{"compound": "LaPd2Ga", "space_group": "No. 166", "method": "HISS", "unit cell volume (hexagonal axes) [Å³]": 249.2, "number of atoms in the cell": 12, "volume per atom [Å³]": 20.77}
{"compound": "V4CrMn", "space_group": "No. 123", "method": "HSEsol", "unit cell volume (Z = 1) [Å³]": 71.00}
{"compound": "Pb2Ti3O8", "space_group": "C2/m", "method": "r²SCAN+rVV10", "unit cell volume [Å³]": 354.1, "number of formula units Z": 2, "volume per atom [Å³]": 13.62}
{"compound": "Ge", "space_group": "P43212", "method": "GFN1-xTB (tight binding)", "unit cell volume [Å³]": 268.6, "number of atoms in the cell": 12, "volume per atom [Å³]": 22.38}
{"compound": "CoNbVO6", "space_group": "P1", "method": "DFT-PBEsol", "unit cell volume (Z = 1) [Å³]": 101.4}
{"compound": "Ti4Fe", "space_group": "I4/m", "method": "HSEsol", "unit cell volume [Å³]": 148.6, "number of formula units Z": 2}
{"compound": "Ta2MoIr", "space_group": "P4/mmm", "method": "DFT-r2SCAN", "unit cell volume (Z = 1) [Å³]": 65.51}
{"compound": "Co3Pt3Ni2", "space_group": "No. 71", "method": "DFT-r2SCAN", "unit cell volume [Å³]": 203.5, "number of formula units Z": 2}
{"compound": "paraelectric LiNbO3", "method": "DFT-PBE", "unit cell volume (hexagonal axes) [Å³]": 325.5, "number of atoms in the cell": 30}
{"compound": "ThRhSi3", "space_group": "No. 107", "method": "DFT-r2SCAN", "unit cell volume (10 atoms) [Å³]": 175.6, "volume per atom [Å³]": 17.56}
{"compound": "HfSnSe4", "space_group": "P-3m1", "method": "r²SCAN+rVV10", "unit cell volume (6 atoms) [Å³]": 155.2}
{"compound": "VSbO4", "space_group": "No. 9", "method": "r²SCAN+rVV10", "unit cell volume (Z = 4) [Å³]": 293.0, "volume per atom [Å³]": 12.21}
{"compound": "Ag2Th2O5", "space_group": "No. 12", "method": "r²SCAN+rVV10", "unit cell volume [Å³]": 327.2, "number of atoms in the cell": 18}
{"compound": "Ca2AgInTe4", "space_group": "I-42m", "method": "DFT-r2SCAN", "unit cell volume (16 atoms) [Å³]": 626.7}
{"compound": "GeSi2O6", "space_group": "No. 122", "method": "DFT-r2SCAN", "unit cell volume (Z = 4) [Å³]": 542.2}
{"compound": "MgZr2Ti", "space_group": "P4/mmm", "method": "DFT-r2SCAN", "unit cell volume [Å³]": 86.53, "number of atoms in the cell": 4}
{"compound": "Co2Sb3", "space_group": "No. 167", "method": "r²SCAN+rVV10", "unit cell volume (hexagonal axes) [Å³]": 565.7, "number of formula units Z": 6}
{"compound": "Tb2Al3C3H2", "space_group": "P63/mmc", "method": "DFT-r2SCAN", "unit cell volume [Å³]": 244.4, "number of atoms in the cell": 20}
{"compound": "ZrTiN2", "space_group": "No. 187", "method": "DFT-PBE", "unit cell volume [Å³]": 43.49, "number of formula units Z": 1}
{"compound": "MnV2S6", "space_group": "No. 12", "method": "rVV10", "unit cell volume [Å³]": 320.2, "number of atoms in the cell": 18}
{"compound": "Ba2P2O7", "space_group": "No. 12", "method": "AM05", "unit cell volume [Å³]": 360.4, "number of atoms in the cell": 22}
{"compound": "Mn5O8", "space_group": "C2/m", "method": "DFT-PBE", "unit cell volume [Å³]": 275.9, "number of atoms in the cell": 26}
{"compound": "Mn5Si", "space_group": "Cmmm", "method": "DFT-PBEsol", "unit cell volume (Z = 2) [Å³]": 127.1}
{"compound": "chalcopyrite ZnGeAs2", "method": "DFT-r2SCAN", "unit cell volume [Å³]": 360.8, "number of atoms in the cell": 16}